Simulation summary

Crystal  Space group  Case  Method  Remark  Result
C4H4BaO6  P212121  -  r2SCAN+rVV10  -  Ba-site V_zz -7.95 ×10²¹ V/m²; quadrupole asymmetry parameter for barium 0.34; Ba quadrupolar coupling constant C_Q (absolute value) 45.3 MHz; highest nuclear quadrupole resonance frequency of barium 23.1 MHz
Fm-3m CdF2(110) on R-3 Y6WO12(10-11), fit 2  -  -  r2SCAN+rVV10 with HSE06 band edges  -  valence band lineup (CdF2 measured from Y6WO12) -3.06 eV; conduction band lineup (CdF2 measured from Y6WO12) -2.26 eV
PbCl2-type barium chlorobromide  -  -  r2SCAN+rVV10  -  m_e*[010] 0.61 m_0; conduction-band effective mass along a 0.62 m_0; m_e* along c 0.66 m_0
TiHf2S6  C2/m  substitutional Nb impurity at the Ti site (Nb_Ti)  r2SCAN+rVV10 with HSE06 band edges  -  zero-phonon transition energy for hole capture by the q = 0 defect 0.92 eV; relaxation energy E_rel (hole capture, initial charge 0) 0.31 eV; mean phonon energy ħω for hole capture at q = 0 36 meV; S (Huang–Rhys, lower bound) for h⁺ capture at q = 0 8.6; classical nonradiative hole-trapping barrier (defect charge 0 before capture) 0.30 eV; emission peak energy for radiative hole capture in charge state 0 0.61 eV
LaScNi2Sn2  C2/m  neutral C interstitial, 24-atom cell  rev-vdW-DF2  -  DOS within ~0.4 eV of E_F 0.616 states/eV per atom
wurtzite ZnO  P63mc  vacancy of Zn next to a vacancy of Zn  PBE0  the host may rearrange around v_Zn–v_Zn(0); the host may rearrange around v_Zn–v_Zn(-1)  (0/−) level relative to the valence band maximum 1.18 eV
chalcopyrite copper gallium ditelluride  -  -  r2SCAN  -  lowest zone-centre optic mode frequency (negative when imaginary) 59.70 cm^-1
MgCu2SiSeS3  Cm  vacancy on the Si sublattice (V_Si), in the growth that favours it most  r2SCAN with HSE06 band edges  further charges may be stable  defect formation energy ΔH_D,q (q = +2, E_F = E_V) 2.64 eV; defect formation energy ΔH_D,q (q = +1, E_F = E_V) 3.20 eV; defect formation energy ΔH_D,q (q = -1, E_F = E_V) 4.53 eV; defect formation energy ΔH_D,q (q = -2, E_F = E_V) 6.08 eV; defect formation energy ΔH_D,q (q = -3, E_F = E_V) 8.21 eV; defect formation energy ΔH_D,q (q = -4, E_F = E_V) 10.78 eV